DFT results

| Formula | Space group | Case | Method | Remark | Result |
|---|---|---|---|---|---|
| Hf2SnSb3 | Pmn21 | - | r2SCAN+rVV10 | - | volumetric mass density 9.95 g/cm³; energy above the lowest-energy combination of other phases -2 meV per atom; cohesive energy (E_coh) 4.67 eV atom⁻¹; N(EF) 0.26 per eV per atom |
| Ba8 Bi1 Si6 | #60 | - | r2SCAN | - | electron population outside the atomic regions per formula unit 0.14 |
| Bi5Nb2O12 | C2/m | - | r2SCAN | - | energy above the hull (EAH) 111 meV per atom; cohesive energy (E_coh) 4.87 eV atom⁻¹; volumetric mass density 8.32 g/cm³; energy of formation including the spin-orbit interaction -1.668 eV atom⁻¹ |
| Br2 Ge1 La2 | #164 | under +3.38% shear between [1-100] and [11-20] | rev-vdW-DF2 | doubtful: the gap is so narrow that the bands may be inverted | hole effective mass (harmonic mean over directions) 0.891 m_e |